DFT results

formula  case  functional  remark  Eb (> 0 is attractive) for Fermi level at the conduction band minimum [eV]
m-HfO2  Ti-Si pair (Ti_Hf–Si_Hf)  HSE  Si_Hf–Ti_Hf(-4) may not be converged; some electrons of Si_Hf(-2) may be the host's own  -0.36